Q: What does AM05 give for tetragonal calcium strontium tin oxide (CaSrSn₂O₆) [P4/mmm, No. 123] (pressure: 1.5 GPa)?
A: The mean electron mass is 0.18 electron masses.

Task: estimate the DFT (PBEsol) result for LaYO3 [P3m1] (at 5 GPa).
Answer: lowest optical phonon at the zone centre (negative if imaginary) 127.2 cm⁻¹ and mean electronic relative permittivity 4.765

Q: What does r2SCAN meta-GGA give for tetragonal La₂MgNi₂ intermetallic [P4/mbm, No. 127]?
A: The energy of formation is -0.2 eV per atom.

Task: estimate the r2SCAN meta-GGA result for rhombohedral cadmium platinum fluoride (CdPtF₆) [R-3, No. 148].
Answer: density 6.34 g/cm³, energy above competing phases -87 meV/atom and cohesive energy 3.43 eV/atom
In the lab, it shows a density of 6.28 g/cm³ (LiSbF6 type, powder).

Q: What does r2SCAN meta-GGA give for BeSc2S4 [Pnma]?
A: The volume is 20 Å³ per atom.

Task: estimate the r2SCAN+rVV10 result for hexagonal barium copper phosphide (BaCuP) [P6₃/mmc, No. 194].
Answer: density 5.58 g/cm³, energy above competing phases -56 meV/atom, cohesive energy 4.20 eV/atom and states at Fermi level 0.11 per eV per atom

Q: What does r2SCAN+U give for monoclinic terbium nickel manganese oxide (Tb₂NiMnO₆) [P2₁/c, No. 14] (remark: 4f moments left out)?
A: The net moment is 0.5 μB per atom.

Task: estimate the r2SCAN+rVV10 result for tetragonal BaAuTl₃ intermetallic [I4mm, No. 107].
Answer: highest vibration at Γ, without the longitudinal shift 121 cm⁻¹, lowest optical vibration 24 cm⁻¹ and frequency of Ba in step with its own copies 63 cm⁻¹